{"formula": "Mg₃Au₂Sn₃", "sg": "Imm2", "xc": "r2SCAN, for the best-conducting or the mean polarisation", "lowest plasmon energy for the electric field along the most conductive direction or averaged over directions [eV]": 12.07}
{"formula": "cubic potassium calcium trifluoride", "case": "temperature: 300", "xc": "self-consistent phonons (a learned potential corrected by PBEsol, on DFT's structure as the potential relaxed it when warm)", "static frequency of the softest superlattice mode at 300 K from SCPH using an interatomic potential corrected to PBEsol [1/cm]": -41, "lowest static phonon frequency among modes that double the unit cell at 300 K from SCPH using a potential corrected to PBEsol [1/cm]": -41, "static frequency of the lowest zone-centre optic mode at 300 K from SCPH using a potential corrected to PBEsol [1/cm]": 73, "static frequency of the lowest zone-center optical phonon, if polar, at 300 K (SCPH, PBEsol-corrected potential) [1/cm]": 73, "anharmonicity measure σ^A at 300 K (SCPH, structure relaxed with a PBEsol-corrected MLIP)": 0.53, "V(300 K) from SCPH with a PBEsol-corrected MLIP [Å³/atom]": 17.22}